Within DFT-r2SCAN, Na4P4O12·4H2O (P-1) is found to have an elastic stiffness C44 of 15.7 GPa, an elastic stiffness C55 of 14.9 GPa, an elastic stiffness C66 of 15.1 GPa, an elastic stiffness C14 of 2.7 GPa, an elastic stiffness C15 of -5.2 GPa and an elastic stiffness C16 of -2.3 GPa. Within DFT-r2SCAN, Sc3InSe (P2_1/m) is found to have an elastic stiffness C11 of 126 GPa, an elastic stiffness C12 of 61.4 GPa, an elastic stiffness C13 of 45.6 GPa, an elastic stiffness C22 of 88.4 GPa, an elastic stiffness C23 of 58.6 GPa and an elastic stiffness C33 of 115 GPa. Zr2MoO6 (P-1) was studied in r2SCAN+U, where its elastic stiffness C11 equals 441 GPa, its elastic stiffness C12 equals 182 GPa, its elastic stiffness C13 equals 153 GPa, its elastic stiffness C22 equals 260 GPa, its elastic stiffness C23 equals 178 GPa and its elastic stiffness C33 equals 386 GPa. BaAg2InGa (Imm2) was studied in DFT-r2SCAN, where its elastic stiffness C11 equals 88.5 GPa, its elastic stiffness C12 equals 21.6 GPa, its elastic stiffness C13 equals 43.3 GPa, its elastic stiffness C22 equals 87.0 GPa, its elastic stiffness C23 equals 46.6 GPa and its elastic stiffness C33 equals 71.6 GPa. Within DFT-r2SCAN, BaBiMgF7 (P2_1/c) is found to have an elastic stiffness C44 of 20.8 GPa, an elastic stiffness C55 of 18.5 GPa, an elastic stiffness C66 of 34.2 GPa, an elastic stiffness C15 of 10.1 GPa, an elastic stiffness C25 of 1.4 GPa and an elastic stiffness C35 of 13.0 GPa. Within DFT-r2SCAN, TiNb4Ge3 (I4/mcm) is found to have an elastic stiffness C11 of 339 GPa, an elastic stiffness C12 of 128 GPa, an elastic stiffness C13 of 103 GPa, an elastic stiffness C33 of 303 GPa, an elastic stiffness C44 of 70.7 GPa and an elastic stiffness C66 of 121 GPa. C15H13N3O2 (P-1) was studied in r2SCAN+rVV10, where its elastic stiffness C11 equals 16.5 GPa, its elastic stiffness C12 equals 6.6 GPa, its elastic stiffness C13 equals 4.6 GPa, its elastic stiffness C22 equals 29.2 GPa, its elastic stiffness C23 equals 8.7 GPa and its elastic stiffness C33 equals 33.6 GPa. Within DFT-r2SCAN, AgInGe2O6 (C2/c) is found to have an elastic stiffness C11 of 170 GPa, an elastic stiffness C12 of 72.7 GPa, an elastic stiffness C13 of 87.4 GPa, an elastic stiffness C22 of 125 GPa, an elastic stiffness C23 of 85.8 GPa and an elastic stiffness C33 of 188 GPa. La2MnSi2 (C2/m) was studied in DFT-r2SCAN, where its elastic stiffness C46 equals 4.8 GPa. Within r2SCAN+rVV10, La3SnN2 (Pmmn) is found to have an elastic stiffness C11 of 106 GPa, an elastic stiffness C12 of 55.4 GPa, an elastic stiffness C13 of 47.5 GPa, an elastic stiffness C22 of 141 GPa, an elastic stiffness C23 of 28.6 GPa and an elastic stiffness C33 of 57.6 GPa. Within DFT-r2SCAN, La2Au2Zn3 (C2/m) is found to have an elastic stiffness C44 of 23.0 GPa, an elastic stiffness C55 of 17.4 GPa, an elastic stiffness C66 of 27.4 GPa, an elastic stiffness C15 of 3.0 GPa, an elastic stiffness C25 of -18.1 GPa and an elastic stiffness C35 of -4.8 GPa. Zn3In2O6 (R3m) was studied in DFT-r2SCAN, where its elastic stiffness C11 equals 234 GPa, its elastic stiffness C12 equals 154 GPa, its elastic stiffness C13 equals 95.6 GPa, its elastic stiffness C33 equals 216 GPa, its elastic stiffness C44 equals 47.3 GPa and its elastic stiffness C14 equals -5.9 GPa. Within DFT-r2SCAN, Mn3N (Amm2) is found to have an elastic stiffness C44 of 93.9 GPa, an elastic stiffness C55 of 88.3 GPa and an elastic stiffness C66 of 60.9 GPa. Within DFT-r2SCAN, LaZnF5 (C2/c) is found to have an elastic stiffness C46 of -10.5 GPa. GeSbSe (Pnna) was studied in r2SCAN+rVV10, where its elastic stiffness C44 equals 6.2 GPa, its elastic stiffness C55 equals 7.2 GPa and its elastic stiffness C66 equals 34.1 GPa. Ni2ZnP2 (C2/m) was studied in DFT-r2SCAN, where its elastic stiffness C46 equals -7.6 GPa. Within DFT-r2SCAN, Fe3Ir2 (C2/m) is found to have an elastic stiffness C46 of 2.9 GPa. iron monosilicide (P2_1/c) was studied in DFT-r2SCAN, where its elastic stiffness C44 equals 136 GPa, its elastic stiffness C55 equals 106 GPa, its elastic stiffness C66 equals 139 GPa, its elastic stiffness C15 equals 0.8 GPa, its elastic stiffness C25 equals 15.9 GPa and its elastic stiffness C35 equals -7.1 GPa. (H3O)LiSO4 (Pna2_1) was studied in DFT-r2SCAN, where its elastic stiffness C11 equals 60.5 GPa, its elastic stiffness C12 equals 35.6 GPa, its elastic stiffness C13 equals 19.4 GPa, its elastic stiffness C22 equals 62.0 GPa, its elastic stiffness C23 equals 25.2 GPa and its elastic stiffness C33 equals 43.8 GPa. Ni6Cu2N (Fm-3m) was studied in DFT-r2SCAN, where its elastic stiffness C11 equals 278 GPa, its elastic stiffness C12 equals 185 GPa and its elastic stiffness C44 equals 95.3 GPa. Within DFT-r2SCAN, Y3Pd2Zn9 (Immm) is found to have an elastic stiffness C11 of 151 GPa, an elastic stiffness C12 of 72.7 GPa, an elastic stiffness C13 of 72.0 GPa, an elastic stiffness C22 of 130 GPa, an elastic stiffness C23 of 69.4 GPa and an elastic stiffness C33 of 148 GPa. WMoSe2S2 (P-3m1) was studied in r2SCAN+rVV10, where its elastic stiffness C11 equals 220 GPa, its elastic stiffness C12 equals 51.7 GPa, its elastic stiffness C13 equals 10.8 GPa, its elastic stiffness C33 equals 49.0 GPa, its elastic stiffness C44 equals 15.7 GPa and its elastic stiffness C14 equals 0.0 GPa. La2C2Te (C2/c) was studied in DFT-r2SCAN, where its elastic stiffness C44 equals 23.2 GPa, its elastic stiffness C55 equals 39.4 GPa, its elastic stiffness C66 equals 56.6 GPa, its elastic stiffness C15 equals -2.6 GPa, its elastic stiffness C25 equals -18.8 GPa and its elastic stiffness C35 equals 17.6 GPa. NaCl-type neodymium antimonide was studied in r2SCAN+rVV10, where its elastic stiffness C11 equals 155 GPa, its elastic stiffness C12 equals 15.2 GPa and its elastic stiffness C44 equals 24.1 GPa. Within DFT-r2SCAN, La5Ir2O12 (C2/m) is found to have an elastic stiffness C46 of 3.8 GPa. Within DFT-r2SCAN, NiCr5S8 (P2/m) is found to have an elastic stiffness C44 of 45.5 GPa, an elastic stiffness C55 of 53.5 GPa, an elastic stiffness C66 of 56.5 GPa, an elastic stiffness C15 of 4.9 GPa, an elastic stiffness C25 of -11.7 GPa and an elastic stiffness C35 of -8.2 GPa. thiospinel iron indium sulfide was studied in DFT-r2SCAN, where its elastic stiffness C11 equals 101 GPa, its elastic stiffness C12 equals 64.9 GPa and its elastic stiffness C44 equals 42.5 GPa. La3Ni4Ga2 (C2/m) was studied in DFT-r2SCAN, where its elastic stiffness C11 equals 104 GPa, its elastic stiffness C12 equals 67.7 GPa, its elastic stiffness C13 equals 71.4 GPa, its elastic stiffness C22 equals 138 GPa, its elastic stiffness C23 equals 68.0 GPa and its elastic stiffness C33 equals 118 GPa. Within r2SCAN+rVV10, Ba6IrO (P-31m) is found to have an elastic stiffness C11 of 21.2 GPa, an elastic stiffness C12 of 5.4 GPa, an elastic stiffness C13 of 5.8 GPa, an elastic stiffness C33 of 43.1 GPa, an elastic stiffness C44 of 1.5 GPa and an elastic stiffness C15 of 2.3 GPa. Within r2SCAN+rVV10, Nb3WSe8 (Cm) is found to have an elastic stiffness C46 of -9.9 GPa. Within r2SCAN+U, ZnFeIrO6 (P-31c) is found to have an elastic stiffness C11 of 268 GPa, an elastic stiffness C12 of 126 GPa, an elastic stiffness C13 of 85.7 GPa, an elastic stiffness C33 of 162 GPa, an elastic stiffness C44 of 45.7 GPa and an elastic stiffness C15 of -9.8 GPa. Within DFT-r2SCAN, Ba2AlH7 (C2/c) is found to have an elastic stiffness C44 of 20.4 GPa, an elastic stiffness C55 of 24.1 GPa, an elastic stiffness C66 of 20.2 GPa, an elastic stiffness C15 of -3.0 GPa, an elastic stiffness C25 of -0.8 GPa and an elastic stiffness C35 of 6.8 GPa.